Simulation summary

- HfZrO4 (Pc), lanthanum-on-hafnium substitution next to a silicon-on-hafnium substitution, an ordered alloy: HSE (remark: the host may rearrange around La_Hf–Si_Hf(+1)) net spin moment (charge +1) 2 μB
- α-quartz SiO2, magnesium-on-silicon substitution next to a phosphorus-on-silicon substitution: HSE net spin moment (charge 0) 1 μB